V6MnIn (space group Pm-3) / r²SCAN / EFG Vzz (V): -3.02 ×10²¹ V/m² / electric field gradient asymmetry η at the vanadium nucleus: 0.92 / modulus of the vanadium nuclear quadrupole coupling e²Qq/h: 3.79 MHz / position of the highest-frequency peak in the vanadium NQR spectrum: 0.739 MHz / EFG Vzz (Mn): 0.00 ×10²¹ V/m² / EFG Vzz (In): 0.00 ×10²¹ V/m²
Mn₈Hf₃Sc (space group Cm, no. 8) / r²SCAN / EFG Vzz (Sc): -1.42 ×10²¹ V/m² / electric field gradient asymmetry η at the scandium nucleus: 0.07 / modulus of the scandium nuclear quadrupole coupling e²Qq/h: 7.56 MHz / position of the highest-frequency peak in the scandium NQR spectrum: 1.62 MHz
CoLaCsCl₆ (space group C2, no. 5) / r2SCAN+U+rVV10 / EFG Vzz (Cs): -5.24 ×10²¹ V/m² / electric field gradient asymmetry η at the cesium nucleus: 0.04 / modulus of the cesium nuclear quadrupole coupling e²Qq/h: 0.435 MHz / position of the highest-frequency peak in the cesium NQR spectrum: 0.093 MHz / EFG Vzz (La): 5.84 ×10²¹ V/m² / electric field gradient asymmetry η at the lanthanum nucleus: 0.25
TiSc₂Rb₃Se₆ (space group C2/m, no. 12) / r2SCAN+rVV10 / EFG Vzz (Sc): 0.32 ×10²¹ V/m² / electric field gradient asymmetry η at the scandium nucleus: 0.22 / modulus of the scandium nuclear quadrupole coupling e²Qq/h: 1.71 MHz / position of the highest-frequency peak in the scandium NQR spectrum: 0.365 MHz / EFG Vzz (Ti): 7.03 ×10²¹ V/m² / electric field gradient asymmetry η at the titanium nucleus: 0.43
Cu3NbSe2S2 (space group Cmm2) / r²SCAN / EFG Vzz (Nb): 0.76 ×10²¹ V/m² / electric field gradient asymmetry η at the niobium nucleus: 0.56 / modulus of the niobium nuclear quadrupole coupling e²Qq/h: 5.92 MHz / position of the highest-frequency peak in the niobium NQR spectrum: 0.961 MHz / EFG Vzz (Se): -7.17 ×10²¹ V/m² / electric field gradient asymmetry η at the selenium nucleus: 0.12
AlAg₃Sr₃ (space group C2/m, no. 12) / r²SCAN / EFG Vzz (Al): 1.61 ×10²¹ V/m² / electric field gradient asymmetry η at the aluminum nucleus: 0.29 / modulus of the aluminum nuclear quadrupole coupling e²Qq/h: 5.71 MHz / position of the highest-frequency peak in the aluminum NQR spectrum: 1.69 MHz
Ni₂Ti₆N (space group C2/m, no. 12) / r²SCAN / EFG Vzz (Ni): 5.11 ×10²¹ V/m² / electric field gradient asymmetry η at the nickel nucleus: 0.60 / modulus of the nickel nuclear quadrupole coupling e²Qq/h: 20.0 MHz / position of the highest-frequency peak in the nickel NQR spectrum: 10.6 MHz / EFG Vzz (N): 0.24 ×10²¹ V/m² / electric field gradient asymmetry η at the nitrogen nucleus: 0.95
ordered KNa₀.₅Li₀.₅S (space group Ibam, no. 72) / r²SCAN / EFG Vzz (S): 1.06 ×10²¹ V/m² / electric field gradient asymmetry η at the sulfur nucleus: 0.37 / modulus of the sulfur nuclear quadrupole coupling e²Qq/h: 1.78 MHz / position of the highest-frequency peak in the sulfur NQR spectrum: 0.911 MHz
Sn₃In₂Mg₃ (space group C2, no. 5) / r²SCAN / EFG Vzz (In): -7.11 ×10²¹ V/m² / electric field gradient asymmetry η at the indium nucleus: 0.48 / modulus of the indium nuclear quadrupole coupling e²Qq/h: 133 MHz / position of the highest-frequency peak in the indium NQR spectrum: 21.7 MHz
RuBr₃ (space group Pmmn, no. 59) / r2SCAN+rVV10 / EFG Vzz (Ru): 16.1 ×10²¹ V/m² / electric field gradient asymmetry η at the ruthenium nucleus: 0.02 / modulus of the ruthenium nuclear quadrupole coupling e²Qq/h: 179 MHz / position of the highest-frequency peak in the ruthenium NQR spectrum: 53.6 MHz
La3VO5(OH)3 (space group P21/m) / r2SCAN+U / EFG Vzz (V): 11.5 ×10²¹ V/m² / electric field gradient asymmetry η at the vanadium nucleus: 0.06 / modulus of the vanadium nuclear quadrupole coupling e²Qq/h: 14.4 MHz / position of the highest-frequency peak in the vanadium NQR spectrum: 3.09 MHz
NbFeN (space group P4/nmm, no. 129) / r²SCAN / EFG Vzz (N): 1.50 ×10²¹ V/m² / electric field gradient asymmetry η at the nitrogen nucleus: 0.00 / modulus of the nitrogen nuclear quadrupole coupling e²Qq/h: 0.742 MHz / position of the highest-frequency peak in the nitrogen NQR spectrum: 0.557 MHz
MnCa₂N₃ (space group Cmce, no. 64) / r²SCAN / EFG Vzz (Mn): 0.94 ×10²¹ V/m² / electric field gradient asymmetry η at the manganese nucleus: 0.00 / modulus of the manganese nuclear quadrupole coupling e²Qq/h: 7.53 MHz / position of the highest-frequency peak in the manganese NQR spectrum: 2.26 MHz
K2CoBr2Cl4 (space group C2/m) / r2SCAN+U+rVV10 / EFG Vzz (K): 0.09 ×10²¹ V/m² / electric field gradient asymmetry η at the potassium nucleus: 0.48 / modulus of the potassium nuclear quadrupole coupling e²Qq/h: 0.134 MHz / position of the highest-frequency peak in the potassium NQR spectrum: 0.070 MHz / EFG Vzz (Co): 11.7 ×10²¹ V/m² / electric field gradient asymmetry η at the cobalt nucleus: 0.15
AgNO₃ (space group R3̄c, no. 167) / r²SCAN / EFG Vzz (O): 21.6 ×10²¹ V/m² / electric field gradient asymmetry η at the oxygen nucleus: 0.82 / modulus of the oxygen nuclear quadrupole coupling e²Qq/h: 13.4 MHz / position of the highest-frequency peak in the oxygen NQR spectrum: 3.64 MHz
C₁₃H₉ClCu₂N₄ (space group P1̄, no. 2) / r2SCAN+rVV10 / EFG Vzz (Cl): -6.22 ×10²¹ V/m² / electric field gradient asymmetry η at the chlorine nucleus: 0.27 / modulus of the chlorine nuclear quadrupole coupling e²Qq/h: 12.3 MHz / position of the highest-frequency peak in the chlorine NQR spectrum: 6.22 MHz
GaRuSc₂ (space group P4/mmm, no. 123) / r²SCAN / EFG Vzz (Sc): 2.22 ×10²¹ V/m² / electric field gradient asymmetry η at the scandium nucleus: 0.81 / modulus of the scandium nuclear quadrupole coupling e²Qq/h: 11.8 MHz / position of the highest-frequency peak in the scandium NQR spectrum: 2.35 MHz / EFG Vzz (Ru): -3.80 ×10²¹ V/m² / electric field gradient asymmetry η at the ruthenium nucleus: 0.00
SrPtPoO6 (space group P312) / r²SCAN / EFG Vzz (Sr): -5.38 ×10²¹ V/m² / electric field gradient asymmetry η at the strontium nucleus: 0.00 / modulus of the strontium nuclear quadrupole coupling e²Qq/h: 39.7 MHz / position of the highest-frequency peak in the strontium NQR spectrum: 6.61 MHz / EFG Vzz (Po): 20.6 ×10²¹ V/m² / electric field gradient asymmetry η at the polonium nucleus: 0.00
Au₂Ta₄CN (space group P3̄m1, no. 164) / r²SCAN / EFG Vzz (N): -0.08 ×10²¹ V/m² / electric field gradient asymmetry η at the nitrogen nucleus: 0.00 / modulus of the nitrogen nuclear quadrupole coupling e²Qq/h: 0.039 MHz / position of the highest-frequency peak in the nitrogen NQR spectrum: 0.030 MHz
simple hexagonal Sn / r²SCAN / EFG Vzz (Sn): -8.27 ×10²¹ V/m² / electric field gradient asymmetry η at the tin nucleus: 0.00
Sn₃Pd₁₂Zr (space group P4/mmm, no. 123) / r²SCAN / EFG Vzz (Zr): 0.91 ×10²¹ V/m² / electric field gradient asymmetry η at the zirconium nucleus: 0.00 / modulus of the zirconium nuclear quadrupole coupling e²Qq/h: 3.86 MHz / position of the highest-frequency peak in the zirconium NQR spectrum: 1.16 MHz
AlNb₂Sb₃ (space group P4̄m2, no. 115) / r²SCAN / EFG Vzz (Nb): -7.14 ×10²¹ V/m² / electric field gradient asymmetry η at the niobium nucleus: 0.97 / modulus of the niobium nuclear quadrupole coupling e²Qq/h: 55.3 MHz / position of the highest-frequency peak in the niobium NQR spectrum: 8.46 MHz / EFG Vzz (Al): -3.25 ×10²¹ V/m² / electric field gradient asymmetry η at the aluminum nucleus: 0.00
Al₅Au₂Sr (space group Immm, no. 71) / r²SCAN / EFG Vzz (Sr): 6.43 ×10²¹ V/m² / electric field gradient asymmetry η at the strontium nucleus: 0.05 / modulus of the strontium nuclear quadrupole coupling e²Qq/h: 47.4 MHz / position of the highest-frequency peak in the strontium NQR spectrum: 7.90 MHz
SnP3O9 (space group P-6c2) / r²SCAN / EFG Vzz (Sn): -3.98 ×10²¹ V/m² / electric field gradient asymmetry η at the tin nucleus: 0.00 / EFG Vzz (P): 6.20 ×10²¹ V/m² / electric field gradient asymmetry η at the phosphorus nucleus: 0.97
AcSBr (space group P2₁/c, no. 14) / r2SCAN+rVV10 / EFG Vzz (Br): -7.29 ×10²¹ V/m² / electric field gradient asymmetry η at the bromine nucleus: 0.68 / modulus of the bromine nuclear quadrupole coupling e²Qq/h: 54.4 MHz / position of the highest-frequency peak in the bromine NQR spectrum: 29.2 MHz
Sn₂Ga₄In (space group C2/c, no. 15) / r²SCAN / EFG Vzz (In): -20.5 ×10²¹ V/m² / electric field gradient asymmetry η at the indium nucleus: 0.35 / modulus of the indium nuclear quadrupole coupling e²Qq/h: 383 MHz / position of the highest-frequency peak in the indium NQR spectrum: 63.2 MHz / EFG Vzz (Sn): 14.0 ×10²¹ V/m² / electric field gradient asymmetry η at the tin nucleus: 0.81
PtIrRuTi (space group Pmmm, no. 47) / r²SCAN / EFG Vzz (Ti): -0.57 ×10²¹ V/m² / electric field gradient asymmetry η at the titanium nucleus: 0.06 / modulus of the titanium nuclear quadrupole coupling e²Qq/h: 3.42 MHz / position of the highest-frequency peak in the titanium NQR spectrum: 0.732 MHz
Zn₃Mg₂Ba (space group Cmcm, no. 63) / r²SCAN / EFG Vzz (Ba): -3.19 ×10²¹ V/m² / electric field gradient asymmetry η at the barium nucleus: 0.58 / modulus of the barium nuclear quadrupole coupling e²Qq/h: 18.2 MHz / position of the highest-frequency peak in the barium NQR spectrum: 9.59 MHz / EFG Vzz (Mg): 0.28 ×10²¹ V/m² / electric field gradient asymmetry η at the magnesium nucleus: 0.75
UO2(C2O4)·3H2O (space group P21/c) / r2SCAN+rVV10 / EFG Vzz (U): 106 ×10²¹ V/m² / electric field gradient asymmetry η at the uranium nucleus: 0.11
CrRuIr4 (space group C2/m) / r²SCAN / EFG Vzz (Cr): 0.95 ×10²¹ V/m² / electric field gradient asymmetry η at the chromium nucleus: 0.48 / modulus of the chromium nuclear quadrupole coupling e²Qq/h: 3.45 MHz / position of the highest-frequency peak in the chromium NQR spectrum: 1.79 MHz / EFG Vzz (Ru): -3.29 ×10²¹ V/m²
AgCs₄I₂Cl (space group P2/m, no. 10) / r2SCAN+rVV10 / EFG Vzz (Ag): 0.63 ×10²¹ V/m² / electric field gradient asymmetry η at the silver nucleus: 0.99 / EFG Vzz (Cl): 0.31 ×10²¹ V/m² / electric field gradient asymmetry η at the chlorine nucleus: 0.94 / modulus of the chlorine nuclear quadrupole coupling e²Qq/h: 0.617 MHz / position of the highest-frequency peak in the chlorine NQR spectrum: 0.351 MHz
AlGa₂Rh (space group Cmcm, no. 63) / r²SCAN / EFG Vzz (Al): -4.23 ×10²¹ V/m² / electric field gradient asymmetry η at the aluminum nucleus: 0.59 / modulus of the aluminum nuclear quadrupole coupling e²Qq/h: 15.0 MHz / position of the highest-frequency peak in the aluminum NQR spectrum: 4.25 MHz